Computed values

N12 predicts that PrPt5 (Cmmm) (remark: another spin order may be lower) has a total spin moment of 2.15 μB per formula unit.